Simulation summary

YZnGa₅ [P4/mmm, #123]
functional: r2SCAN
unit cell volume (Z = 1): 132.1 Å³